Calculated properties

Task: estimate the DFT-r2SCAN result for the (010) surface of Ba4Ge2O (space group P21/m).
Answer: r2SCAN E_ads(N2, molecular) -0.94 eV